DFT results

Formula	Space group	Method	Remark	Hole effective mass (harmonic mean over directions) [m_e]
C4H6N2S2Sn	Pmmn	rVV10	doubtful	1.538
Ca2TiO4	P4122	r²SCAN	doubtful	2.175
Bi3CuO6	P2/m	vdW-DF2	doubtful	2.388
NaRbSe	P4/nmm	PBEsol+D3(BJ)	-	1.168